Q: What does r²SCAN+U give for Cr2MnNbO8 (Cmmm)?
A: The unit cell volume (24 atoms) is 243.4 Å³ and the volume per atom is 10.14 Å³.

Q: What does r2SCAN give for CaCl6Li2Mg (C2/c)?
A: The conventional cell volume is 934.4 Å³ and the number of formula units Z is 4.